Simulation summary

Formula	Space group	System	Functional	Remark	Result	observed
Al1 B2 Ir5 Mg2	P4/mbm	-	DFT-r2SCAN	-	Al quadrupolar coupling constant CQ (absolute value) 3.99 MHz; highest NQR transition frequency for Al 1.20 MHz; boron electric field gradient (Vzz) 0.27 ×10²¹ V/m²; B quadrupolar coupling constant CQ (absolute value) 0.269 MHz; highest NQR transition frequency for B 0.135 MHz	-
Ba3 C3 Ir1 N3	P6_3/m	(10-10) face, N-terminated, with Ba beneath, from the bulk band edges	DFT-r2SCAN	-	surface EA 1.3 eV	-
non-crystalline Si20.7Al13.8La6.1O36.3N23.2	-	-	r2SCAN+rVV10	a learned potential made the glass	volumetric mass density 3.63 g/cc	-
Ir1 Nb1 Rh1 Zn1	I-4m2	-	DFT-r2SCAN	-	DOS at EF with SOC 0.33 per eV per atom; E_coh with spin-orbit coupling 5.46 eV per atom	-
stannous sulfide	P-1	-	r2SCAN+rVV10	-	exfoliation energy per unit area 29.3 meV/Å²; E_exfol/atom 126 meV per atom; single-layer ionization energy (IE) 4.96 eV; monolayer electron affinity 3.07 eV	-
Cu1 Ga2 Pd6	P4_2/mnm	-	DFT-r2SCAN	-	first-neighbor distance r(Pd–Cu) 2.52 Å; first-neighbor distance r(Pd–Ga) 2.59 Å	-
Hf2ZrNiCu2Ga3	Amm2	-	DFT-r2SCAN	-	reflectance at 450 nm 52 %; reflectance at 550 nm 50 %; reflectance at 633 nm 53 %; reflectance at 650 nm 54 %	-
ordered Mg0.125Zn0.875O	Cm	p-type conduction	HSE06 + spin-orbit coupling	-	maximum power factor per unit relaxation time (PF/τ) at 300 K 14 ×10¹⁰ W/(m K² s); maximum power factor per unit relaxation time (PF/τ) at 600 K 39 ×10¹⁰ W/(m K² s); maximum power factor per unit relaxation time (PF/τ) at 900 K 58 ×10¹⁰ W/(m K² s)	-
Ir1 Se4 Te1	C2/m	-	r2SCAN+rVV10	-	volume 23 Å³ per atom	-
Cd2 Cu1 Ga1 Se4	I-4	-1.2% biaxial strain in the (110) plane	DFT-HSE06	-	calculated VBM–CBM gap 1.2 eV	-
CrCoRuGa	F-43m	-	DFT-r2SCAN	-	electronic density of states at the Fermi level N(EF) 0.076 per eV per atom	-
ordered Sr2.5Ca0.5AlO4F	Fmm2	-	r2SCAN shifted to the HSE06 gap	-	n (E ∥ a, λ = 589 nm) 1.78; refractive index for 589 nm light polarised parallel to the b-axis 1.77; refractive index n in the crystallographic c direction at λ = 589 nm 1.78	-
Al1 Ce1 K2 O12 Si4	C2/c	-	r2SCAN+U	-	electron effective mass along the b axis 18 m_e	-
Zn2Hg2SeTe3	P3m1	-2.4% biaxial strain in the (10-10) plane	PET-MAD-S 1.6 (machine-learned potential)	-	lowest optical phonon frequency at Γ (imaginary shown as negative) 20.01 cm⁻¹	-
Hf1 Se2 Sn1 Te2	P-3m1	-2.4% uniaxial strain along [0001]	rev-vdW-DF2	-	lowest optical phonon frequency at Γ (imaginary shown as negative) 21.72 cm⁻¹	-
Tl(10-10)–MoS2 monolayer interface	-	-	r2SCAN+rVV10	-	unrelaxed work of adhesion 0.457 J/m²; interlayer distance 2.913 Å; contact work function 3.657 eV; ΔE_vac on adding the sheet 0.832 eV	-
Te4 V1 Zr1	I4/mmm	-	r2SCAN+rVV10	the magnetic order is undecided	net magnetization 0.0 Bohr magnetons per atom	-
Ba3 Mg2 Zn1	P4/mmm	-	DFT-HSE06	-	bulk modulus B 17 GPa	-
hilgardite-4M (Ca2B5O9Cl·H2O)	-	-	r2SCAN shifted to the HSE06 gap	-	n(0) 1.64; high-frequency relative permittivity 2.69; n at 589 nm 1.65; Δn (long-wavelength limit) 0.029; Δn(589 nm) 0.029; Abbe number (νd) 74	refractive index 1.636 (hilgardite, at 589 nm, single listed value)
Ba6 F2 N1 O3	C2/m	-	DFT-r2SCAN	-	shear modulus μ 31.1 GPa; modulus of elasticity in tension 80.0 GPa; transverse contraction ratio 0.29; crystal density 5.88 g/cc; bulk modulus B 62.7 GPa; universal anisotropy index A^U 0.25	-
La1 Pd1 Pt1 Zn1	R3m	-	DFT-r2SCAN	-	calculated VBM–CBM gap 0.0 eV	-
Sr4Al6O12Te sodalite	-	-	DFT-r2SCAN	-	ΔHf -3.2 eV per atom	-
ordered Li3Sb0.5As0.5	P-6m2	1 + 1 superlattice	WC	-	hole effective mass mh* harmonically averaged over directions 0.408 m_e	-
Al4 Au1 Ca2 Pd1	Amm2	-	DFT-r2SCAN	-	elastic modulus c11 116 GPa; elastic modulus c12 67.9 GPa; elastic modulus c13 20.2 GPa; elastic modulus c22 156 GPa; elastic modulus c23 46.4 GPa; elastic modulus c33 80.7 GPa	-
B6 F2 O11 Sr3	P2_1	Li-for-Sr substitution, site 2a at 0.02 0 0.24, in the growth that favours it most	r2SCAN with HSE06 band edges	further charges may be stable	energy of defect formation with the Fermi level at the gap centre 0.29 eV	-
Fm-3m KF(100) on P4/nmm AcOCl(001)	-	-	r2SCAN+rVV10	-	W_sep 0.225 J/m²; shortest film–substrate distance 2.41 Å; interfacial dipole energy -1.85 eV	-
BaPb2Sn3Se6	C2/m	119Sn Mössbauer spectrum	r2SCAN+rVV10	-	mean isomer shift δ with respect to CaSnO3 or SnO2 3.81 mm/s	-
Bi1 La1 O2 Se1	P2_1/m	at 300 K	DFT-r2SCAN	-	3rd-order/2nd-order force ratio in percent for thermal displacements with classical statistics 16; percent 4-phonon contribution to τ⁻¹ of heat-carrying phonons 9; coherence contribution to lattice thermal conductivity in percent 8	-
Cs3AsS4	Pnma	Mo on As's site	r2SCAN+rVV10 with HSE06 band edges	-	ZPL energy for hole capture by the 0 charge state 1.95 eV; Franck-Condon shift dFC for capture of a hole by a center of charge 0 0.55 eV; mean phonon energy Eph for capture of a hole by the 0 charge state 40 meV; lower bound to the Huang-Rhys S factor for hole capture at a centre in charge state 0 13.5; classical activation energy for non-radiative capture of a hole by the defect with charge 0 0.91 eV; vertical emission energy for radiative hole capture by the 0 state 1.41 eV	-
CsGdCdTe3	Cmcm	-	r2SCAN+rVV10	-	cesium electric field gradient (Vzz) 2.80 ×10²¹ V/m²; (Vxx − Vyy)/Vzz at the Cs site 0.28; Cs quadrupolar coupling constant CQ (absolute value) 0.232 MHz; highest NQR transition frequency for Cs 0.049 MHz; gadolinium electric field gradient (Vzz) 6.81 ×10²¹ V/m²; (Vxx − Vyy)/Vzz at the Gd site 0.05	-
Ba5Sn3	I4/mcm	-	DFT-r2SCAN	-	net magnetization 0.0 Bohr magnetons per atom	-
Au18 Pd13 Pt2	P1	middle pair	DFT-PBEsol	-	shortest Pt···Pt pair distance d_min 4.707 Å	-